{"compound": "HfPdCu₄", "space_group": "F4̄3m, no. 216", "method": "DFT-PBEsol", "lowest optical phonon frequency at Γ (imaginary shown as negative) [cm-1]": 109.5}
{"compound": "Hf₃Zr₂Ni₂", "space_group": "C2/m, no. 12", "method": "DFT-r2SCAN", "bulk elastic modulus [GPa]": 124}
{"compound": "IrSiP", "space_group": "Pmn2₁, no. 31", "method": "DFT-PBEsol", "bulk elastic modulus [GPa]": 206}
{"compound": "NbFeIr₆", "space_group": "P6̄m2, no. 187", "method": "GAM", "remark": "not the ground state", "magnetic moment per atom [μB per atom]": 0.44}
{"compound": "AgZrO(PO₄)", "space_group": "C2/c, no. 15", "method": "DFT-r2SCAN", "hole effective mass along a direction 3° from [101] [mₑ]": 7.1, "hole effective mass along a direction 7° from [101̄] [mₑ]": 11, "effective hole mass parallel to b [mₑ]": 25}
{"compound": "Be₂Ge₂AsP₃", "space_group": "C2, no. 5", "system": "vanadium on the Ge site", "method": "r²SCAN with HSE06 band edges", "full width at half maximum of the emission band at 300 K for electron capture at charge 0 [eV]": 0.21}
{"compound": "ZrSe₂", "space_group": "R3̄m, no. 166", "method": "rev-vdW-DF2", "cell volume per atom [Å3/atom]": 25.6}
{"compound": "Ti₄ZnInO₂", "space_group": "P6̄m2, no. 187", "system": "-2.4% biaxial strain in the (10-10) plane", "method": "PET-OMAD-S (machine-learned potential)", "remark": "without LO-TO splitting", "highest-frequency Γ mode without LO–TO splitting [cm-1]": 535}